{"formula": "Ba-Al compound BaAl4", "sg": "I4/mmm, tetragonal", "xc": "r2SCAN", "reflectivity at 450 nm [%]": 65, "reflectivity at 550 nm [%]": 61, "reflectivity at 633 nm [%]": 60, "reflectivity at 650 nm [%]": 59}
{"formula": "titanium palladium carbide Ti3PdC", "sg": "Imma, orthorhombic", "xc": "r2SCAN", "reflectivity at 450 nm [%]": 48, "reflectivity at 550 nm [%]": 44, "reflectivity at 633 nm [%]": 49, "reflectivity at 650 nm [%]": 48}
{"formula": "Sr-La-Cu compound Sr2LaCu6", "sg": "P6/mmm, hexagonal", "xc": "r2SCAN", "reflectivity at 450 nm [%]": 48, "reflectivity at 550 nm [%]": 49, "reflectivity at 633 nm [%]": 61, "reflectivity at 650 nm [%]": 62}
{"formula": "scandium tantalum nitride Sc2TaN3", "sg": "Pnma, orthorhombic", "xc": "r2SCAN", "reflectivity at 450 nm [%]": 15, "reflectivity at 550 nm [%]": 76, "reflectivity at 633 nm [%]": 84, "reflectivity at 650 nm [%]": 85}
{"formula": "scandium nickel boride Sc2NiB6", "sg": "Pbam, orthorhombic", "xc": "r2SCAN", "reflectivity at 450 nm [%]": 43, "reflectivity at 550 nm [%]": 44, "reflectivity at 633 nm [%]": 45, "reflectivity at 650 nm [%]": 45}
{"formula": "Ca-Y-Zn compound CaY2Zn9", "sg": "R-3m, rhombohedral", "xc": "r2SCAN", "reflectivity at 450 nm [%]": 47, "reflectivity at 550 nm [%]": 47, "reflectivity at 633 nm [%]": 67, "reflectivity at 650 nm [%]": 68}
{"formula": "HfZr2AgN", "sg": "P4/mmm", "xc": "r2SCAN", "reflectivity at 450 nm [%]": 51, "reflectivity at 550 nm [%]": 49, "reflectivity at 633 nm [%]": 52, "reflectivity at 650 nm [%]": 52}
{"formula": "Ti-Pd-Cu-Sn compound TiPdCuSn", "sg": "F-43m, cubic", "xc": "r2SCAN", "reflectivity at 450 nm [%]": 50, "reflectivity at 550 nm [%]": 37, "reflectivity at 633 nm [%]": 44, "reflectivity at 650 nm [%]": 45}